DFT results

Task: estimate the SevenNet-l3i5 (machine-learned potential) result for Pd8In2Se (P4/mmm).
Answer: cell volume 184.7 Å³ and number of atoms in the cell 11

Task: estimate the MACE-MPA-0+D3(BJ) (machine-learned potential) result for HfZrSi2O8 (P2).
Answer: conventional cell volume 135.2 Å³, number of formula units Z 1 and volume per atom 11.27 Å³

Task: estimate the DFT-PBEsol result for MgZn3S3Se (Pm).
Answer: unit-cell volume 166.3 Å³, number of formula units Z 1 and volume per atom 20.78 Å³

Task: estimate the DFT-PBEsol result for MnRu3Al2 (P4/mmm) (remark: not the ground state).
Answer: unit cell volume 77.89 Å³ and number of atoms in the cell 6

Q: What does DFT-PBE give for anatase titania?
A: The unit cell volume is 140.4 Å³ and the number of formula units Z is 4.

Task: estimate the r2SCAN+rVV10 result for Bi2AsS2 (C2/m).
Answer: unit-cell volume 514.4 Å³ and number of atoms in the cell 20

Q: What does PBE+D3 give for antifluorite Li2Se (Fm-3m)?
A: The unit cell volume is 205.9 Å³ and the number of formula units Z is 4.

Q: What does optB88-vdW give for antifluorite Li2Te (Fm-3m)?
A: The volume of the unit cell (12 atoms) is 276.4 Å³.

Task: estimate the PET-OMat-S (machine-learned potential) result for Ba3NiRu2Ir3Sb5As (P1).
Answer: volume of the conventional unit cell 370.3 Å³ and number of atoms in the cell 15

Q: What does DFT (r2SCAN) give for TlCu2Bi (Pmmn)?
A: The volume of the unit cell (8 atoms) is 164.6 Å³.

Q: What does r2SCAN+U+rVV10 give for MnRuBr6 (R-3)?
A: The unit-cell volume (hexagonal axes, 24 atoms) is 609.8 Å³.

Q: What does r2SCAN+rVV10 give for KCuThS3 (Cmcm)?
A: The conventional cell volume is 586.6 Å³ and the number of formula units Z is 4.

Q: What does PET-MAD-S 1.6 (machine-learned potential) give for AgHgPS4 (I-4)?
A: The volume of the unit cell is 344.6 Å³ and the number of atoms in the cell is 14.

Task: estimate the DFT (r2SCAN) result for iridium trisilicide (P6_3mc).
Answer: volume of the unit cell (Z = 2) 119.9 Å³

Task: estimate the hybrid DFT (HSE06) result for Sn3As4 (P-43m).
Answer: cell volume V (7 atoms) 196.1 Å³

Q: What does DFT-PBEsol give for B4P2AsSb (Cm)?
A: The unit-cell volume (16 atoms) is 215.3 Å³ and the volume per atom is 13.46 Å³.